AgCdO2 (space group C2/m) by r2SCAN -> r2SCAN gap without the coupling 0.08 eV
α-INZr (space group Pmmn) by r2SCAN -> r2SCAN gap without the coupling 1.67 eV
AsCuO4 (space group C2/m) by r2SCAN -> r2SCAN gap without the coupling 0.78 eV
AsBi3Se3 (space group P21/m) by r2SCAN -> r2SCAN gap without the coupling 0.58 eV